Computed values

PBEsol gives antifluorite Rh2P a conventional cell volume of 164.8 Å³, a number of atoms in the cell of 12 and a volume per atom of 13.73 Å³.
r2SCAN predicts that CuZrN2 (P63/mmc, #194) has a conventional cell volume (8 atoms) of 110.6 Å³.
r2SCAN+rVV10 gives Ta7Se2S (Cm, #8) a volume of the conventional unit cell (60 atoms) of 1086 Å³.
PET-MAD-S 1.6+D3(BJ) (machine-learned potential) gives Ga3BAs4 (P-4m2, #115) a cell volume of 159.7 Å³ and a number of formula units Z of 1.
SevenNet-l3i5 (machine-learned potential) predicts that Ba2ZrTaO6 (Fm-3m, #225) has a volume of the conventional unit cell (Z = 4) of 590.4 Å³ and a volume per atom of 14.76 Å³.
r2SCAN+rVV10 gives Sr8As3P2 (Cmmm) a volume of the unit cell (Z = 2) of 829.1 Å³ and a volume per atom of 31.89 Å³.
PET-OMat-S+D3(BJ) (machine-learned potential) gives CsRb2TlCl4 (I4/mmm, #139) a unit cell volume (16 atoms) of 587.8 Å³ and a volume per atom of 36.74 Å³.
r2SCAN+rVV10 predicts that PbLaOSe2 (P4/nmm, #129) has a unit cell volume (Z = 2) of 248.9 Å³.
PBEsol gives TaMo4N5 (Amm2, #38) a unit cell volume (20 atoms) of 200.9 Å³ and a volume per atom of 10.05 Å³.
r2SCAN+U gives BaMn2CmO6 (P4/mmm, #123) a conventional cell volume (10 atoms) of 117.8 Å³.
r2SCAN predicts that ZrIr2Pd2 (Cmmm, #65) has a unit-cell volume (20 atoms) of 310.4 Å³.
PBEsol gives Cs3Au2I (P4/mmm, #123) a unit-cell volume (Z = 1) of 237.5 Å³.
SevenNet-0 (machine-learned potential) predicts that rocksalt TiC (Fm-3m, #225) has a unit cell volume of 81.48 Å³, a number of formula units Z of 4 and a volume per atom of 10.18 Å³.
TM gives MgSb2 (Cmce) a cell volume of 987.3 Å³ and a number of formula units Z of 12.
r2SCAN predicts that Cs3RbAu2P2 (Pm) has a volume of the unit cell of 274.7 Å³, a number of formula units Z of 1 and a volume per atom of 34.33 Å³.
HSE06 gives NaPdSb (P63/mmc, #194) a cell volume V of 117.3 Å³ and a number of formula units Z of 2.
r2SCAN predicts that CdHgS2 (R-3m, #166) has a unit cell volume (hexagonal axes) of 318.3 Å³ and a number of formula units Z of 3.
r2SCAN predicts that CsVN2 (I41/amd, #141) has a cell volume V of 289.0 Å³ and a number of atoms in the cell of 16.
GFN1-xTB (tight binding) gives CuAu-I AlGaAs2 a volume of the unit cell (4 atoms) of 91.23 Å³ and a volume per atom of 22.81 Å³.
r2SCAN gives YBiO3 (R-3, #148) a unit cell volume (hexagonal axes, 30 atoms) of 519.6 Å³.
PET-MAD-S 1.6 (machine-learned potential) gives Hf3Mo2WN6 (R32, #155) a cell volume V (hexagonal axes) of 452.2 Å³ and a number of atoms in the cell of 36.
r2SCAN predicts that TaPtSi (Pnma, #62) has a unit cell volume (Z = 4) of 181.4 Å³.
MACE-MPA-0 (machine-learned potential) gives Ni4Au3Ag2Sn3 (P-3m1, #164) a unit cell volume (12 atoms) of 196.7 Å³.
r2SCAN gives Sr2UCdO6 (Fm-3m, #225) a cell volume V of 621.3 Å³ and a number of formula units Z of 4.
r2SCAN+rVV10 gives Rb2NbSe2S (C2/m, #12) a cell volume of 812.9 Å³, a number of atoms in the cell of 24 and a volume per atom of 33.87 Å³.
SevenNet-0 (machine-learned potential) predicts that Ca3NF3 (P21/m, #11) has a volume of the unit cell (Z = 2) of 219.1 Å³.
r2SCAN gives NaAl2OF5 (P4/mmm, #123) a unit cell volume (Z = 1) of 96.66 Å³.
MACE-MPA-0 (machine-learned potential) predicts that BaCoF4 (Cmc21) has a volume of the unit cell of 391.1 Å³ and a number of atoms in the cell of 24.
SevenNet-l3i5 (machine-learned potential) gives YScAu (I4mm) a unit cell volume (Z = 2) of 145.4 Å³ and a volume per atom of 24.23 Å³.
r2SCAN+rVV10 predicts that alpha′-FeCo has a unit cell volume (2 atoms) of 22.64 Å³.
vdW-DF-cx gives wurtzite ZnS a unit cell volume of 79.85 Å³ and a number of formula units Z of 2.
r2SCAN gives Zr2Ta3Ge4 (P21/c) a unit-cell volume of 313.2 Å³ and a number of formula units Z of 2.